Simulation summary

Task: estimate the r2SCAN meta-GGA result for rhombohedral BaPtZnIn (space group R3m, #160).
Answer: unit cell volume (hexagonal axes) 319.9 Å³ and number of atoms in the cell 12

Q: What does r2SCAN meta-GGA give for monoclinic Pb11Ta5O26 (space group C2/m, #12)?
A: The volume of the conventional unit cell is 1250 Å³ and the number of atoms in the cell is 84.